Calculations on monoclinic MnPaSeS2 (P21/m) with r²SCAN yield an energy separation to the next valence band of the same spin of 0.26 eV.